Computed values

the Ir(111)–TaN-terminated TaN(10−11) (tungsten carbide type) interface was studied in r²SCAN+rVV10 (remark: this method failed its lab check), where its work of separation (WoS) equals 3.86 J m-2, its work of adhesion (lesser of the work of separation and twice the metal surface energy) equals 3.86 J m-2 and its contact angle θ equals 71 degrees.